Computed values

Ag2ScInS4 in #82
functional: r2SCAN
hull distance: 75 meV/atom
E_coh per atom: 3.93 eV per atom
ρ_calc: 4.29 g cm⁻³

MgCd3ZnS3Se2 in Cm
functional: PET-OMAD-S (machine-learned potential)
vt (polycrystal): 1.976 km s⁻¹
Debye temperature from elastic constants: 228.3 K

corundum (alumina), Y_Al–Ca_Al pair
functional: HSE06
pairing energy for (Ca_Al–Y_Al)^•• formed from Ca_Al^• + Y_Al^• (> 0 is attractive): 0.06 eV
pairing energy for (Ca_Al–Y_Al)^• formed from Ca_Al^• + Y_Al^× (> 0 is attractive): 0.15 eV
pairing energy for (Ca_Al–Y_Al)^× formed from Ca_Al^× + Y_Al^× (> 0 is attractive): 0.26 eV
pairing energy for (Ca_Al–Y_Al)′ formed from Ca_Al′ + Y_Al^× (> 0 is attractive): 0.07 eV

In0.625Al0.3125Ga0.0625As/In0.3125Ga0.6875As0.25P0.75 heterojunction on a (001) In0.375Al0.625As substrate
functional: HSE06+SOC
conduction band step from In0.625Al0.3125Ga0.0625As to In0.3125Ga0.6875As0.25P0.75: 0.184 eV
valence band step from In0.3125Ga0.6875As0.25P0.75 to In0.625Al0.3125Ga0.0625As: 0.0596 eV
calculated energy gap of In0.625Al0.3125Ga0.0625As: 1.05 eV
calculated energy gap of In0.3125Ga0.6875As0.25P0.75: 1.29 eV

C14H18N6 in #2
functional: r²SCAN+rVV10 shifted to the HSE06 gap
refractive index n at 57° from [100] (λ = 589 nm): 1.63
refractive index n at 35° from [100] (λ = 589 nm): 1.65
refractive index at 589 nm in a direction 37° from the b axis: 1.99

AgVAsO6 in C2/c, at 600 K
functional: r2SCAN
median group velocity vg of the heat carriers in the most thermally resistive direction: 1.6 km s⁻¹
median lifetime of heat-carrying phonons along the direction of lowest thermal conductivity: 6.4 ps

Sc2SbS in Pnma
functional: r2SCAN
shear modulus μ: 52 GPa
tensile modulus: 130 GPa

BaGaSbO5 in C2/c, electrons
functional: HSE06+SOC
highest power factor normalised by the relaxation time at 300 K: 2.4 ×10¹⁰ W/(m K² s)
highest power factor normalised by the relaxation time at 600 K: 6.6 ×10¹⁰ W/(m K² s)
highest power factor normalised by the relaxation time at 900 K: 12 ×10¹⁰ W/(m K² s)

Rb2Cd(SeO3)2 in R-3m
functional: r2SCAN
Fröhlich polaron constant α of conduction electrons: 3.44
electron polaron binding energy Ep: 130 meV
electron polaron mass: 1.6 m₀
Fröhlich electron-phonon coupling parameter for holes: 14.2
effective LO phonon energy ħω_LO: 37 meV

Mg3Au2Ga4 in C2/m
functional: r2SCAN
shear modulus μ: 21.0 GPa
tensile modulus: 57.5 GPa
Poisson ratio (ν): 0.37
ρ_calc: 7.47 g cm⁻³
B: 67.7 GPa
universal anisotropy: 2.2

CaMg2Sn2 in I4/mmm
functional: r2SCAN
lightness (L*): 79
redness (a*): 0.00
CIELAB b*: 6
CIELAB chroma C*: 6

Ba4PtP in #10, biaxially strained by -0.5% in the (010) plane
functional: MACE-MPA-0 (machine-learned potential)
lowest optical phonon frequency at Γ (imaginary shown as negative): 44.41 cm⁻¹

CrRhIr3 in #8, Mössbauer hyperfine parameters of 193Ir
functional: r2SCAN
mean IS (vs. metallic Ir): 0.58 mm/s

4H-lead iodide
functional: r²SCAN shifted to the HSE06 gap+SOC
calculated onset energy in excess of the band gap Eg: 0.05 eV
direct absorption edge (α = 10 μm⁻¹): 2.68 eV
direct absorption coefficient at 589 nm: 0.93 per μm
ideal PCE at 0.5 μm absorber thickness (direct transitions only): 19.6 %

SrTbCuTe3 in Cmcm
functional: r²SCAN+rVV10
remark: 4f levels left out
hull distance: 0.0 meV/atom
ρ_calc: 6.52 g cm⁻³
spin-orbit-corrected formation energy per atom: -1.406 eV per atom

Ta3NbC in C2/m
functional: r2SCAN
calculated band-gap energy: 0.00 eV